DFT results

Within DFT-r2SCAN, Ti4Cu2Ga5 (space group P2/m, no. 10) is found to have a bulk modulus of 122 GPa. Within DFT-r2SCAN, Sr2GeN2 (space group P4_2/mbc, no. 135) is found to have an electrons per atom (filled shells, Ge 4s) of 1.3, a band centre from the Fermi level (filled shells, Ge 4s) of -8.45 eV, an electrons per atom (filled shells, Ge 4p) of 2.0, a band centre from the Fermi level (filled shells, Ge 4p) of -3.44 eV, an electrons per atom (filled shells, N 2p) of 4.5 and a band centre from the Fermi level (filled shells, N 2p) of -2.58 eV. K3Ba2NpO6 (space group C2/m, no. 12) was studied in DFT-r2SCAN, where its mean electron effective mass equals 11.00 electron masses. The (100) face of Fe2Pd8Sb (space group C2/m, no. 12) (film 20.0 angstroms in thickness) was studied in DFT-HSE06, where its theoretical band gap equals 0.00 eV.